At the r2SCAN level, cubic MoTaW$_{2}$ (F$\bar{4}$3m, no. 216) shows a density of states at the Fermi level of 0.44 per eV per atom. According to r2SCAN, monoclinic Al$_{2}$Ca$_{3}$Ni$_{4}$ (C2/m, no. 12) has a density of states at the Fermi level of 0.57 per eV per atom.